Calculated properties

CmHO (#216) by DFT (r2SCAN) → heat of formation -2.3 eV/atom
Zr₄FeSe (#62) by DFT (r2SCAN) → heat of formation -0.5 eV/atom
BiGaO₃ (#38) by DFT (r2SCAN) → heat of formation -1.6 eV/atom
CeSn₃ (#221) by DFT-PBEsol → heat of formation -0.6 eV/atom [lab value: formation enthalpy -49.08 kcal/mol (AuCu3 type, 298 K, DTA)]
C₉H₇N₃ (#2) by r2SCAN+D3(BJ) → heat of formation 0.1 eV/atom
CsZn4As2P (P4/mmm) by DFT (r2SCAN) → heat of formation -0.4 eV/atom
Ba₈LaYO₁₀ (#75) by DFT-PBEsol → heat of formation -2.7 eV/atom
rock-salt AlAs (#225) by hybrid DFT (HSE06) (remark: doubtful: it includes the strain energy of another functional's geometry) → heat of formation -0.3 eV/atom [lab value: AlAs (F-43m): formation enthalpy -120 kJ/mol]
AuGaSe₂ (#121) by r2SCAN+rVV10 → heat of formation -0.4 eV/atom
SrMgAu₂ (#62) by DFT (r2SCAN) → heat of formation -0.7 eV/atom
Rb₃Re₂OBr₁₀ (#139) by r2SCAN+rVV10 → heat of formation -1.1 eV/atom
Sr₄CuMn₂O₉ (#1) by r2SCAN+U → heat of formation -2.5 eV/atom
BeGa₂Te₃Se (#1) by PET-OMAD-S (machine-learned potential) → heat of formation -0.4 eV/atom
Co₆NiRh (#38) by DFT (r2SCAN) → heat of formation 0.0 eV/atom
ZrNb₃C₂N₂ (#123) by PET-OMat-S (machine-learned potential) → heat of formation -0.9 eV/atom
Y₄Ni₄Ga (#12) by SevenNet-0 (machine-learned potential) → heat of formation -0.5 eV/atom